First-principles data

DFT (r2SCAN) run on orthorhombic Zn11Zr3 (Immm, #71) finished: average QTAIM charge of Zr = 1.49 e, average QTAIM charge of Zn = -0.41 e
DFT (r2SCAN) run on monoclinic Au5Ga2Ge2 (C2/m, #12) finished: average QTAIM charge of Au = -0.51 e, average QTAIM charge of Ga = 0.72 e, average QTAIM charge of Ge = 0.56 e
DFT (r2SCAN) run on tetragonal NbNi9Y2 (P4/mmm, #123) finished: average QTAIM charge of Y = 1.50 e, average QTAIM charge of Nb = 1.25 e, average QTAIM charge of Ni = -0.47 e
DFT (r2SCAN) run on rhombohedral AgAuPd2 (R3m, #160) finished: average QTAIM charge of Pd = -0.03 e, average QTAIM charge of Ag = 0.15 e, average QTAIM charge of Au = -0.09 e
r²SCAN+U run on rhombohedral CoLuO2 (R-3m, #166) finished: average QTAIM charge of Lu = 2.20 e, average QTAIM charge of Co = 0.61 e, average QTAIM charge of O = -1.41 e
DFT (r2SCAN) run on rhombohedral PtRu3Y2 (R-3m, #166) finished: average QTAIM charge of Y = 1.66 e, average QTAIM charge of Ru = -0.66 e, average QTAIM charge of Pt = -1.33 e
r²SCAN+rVV10 run on monoclinic As2La4PS (P2/m, #10) finished: average QTAIM charge of La = 1.67 e, average QTAIM charge of As = -1.72 e, average QTAIM charge of P = -1.78 e, average QTAIM charge of S = -1.46 e
r²SCAN+rVV10 run on monoclinic SbSe3Y (P21/m, #11) finished: average QTAIM charge of Y = 1.94 e, average QTAIM charge of Sb = 1.03 e, average QTAIM charge of Se = -0.99 e
DFT (r2SCAN) run on orthorhombic Rh5W (Amm2, #38) finished: average QTAIM charge of W = 0.97 e, average QTAIM charge of Rh = -0.19 e
DFT (r2SCAN) run on tetragonal Co2NbTi (P4/mmm, #123) finished: average QTAIM charge of Ti = 1.32 e, average QTAIM charge of Nb = 0.79 e, average QTAIM charge of Co = -1.05 e
r²SCAN+rVV10 run on La3ScSe6 (Cmc21) finished: average QTAIM charge of La = 1.87 e, average QTAIM charge of Sc = 1.76 e, average QTAIM charge of Se = -1.23 e
r²SCAN+rVV10 run on trigonal Cs2SnO12H6 (caesium hexahydroperoxostannate) (P-3, #147) finished: average QTAIM charge of Cs = 0.92 e, average QTAIM charge of Sn = 2.51 e, average QTAIM charge of O = -0.68 e, average QTAIM charge of H = 0.63 e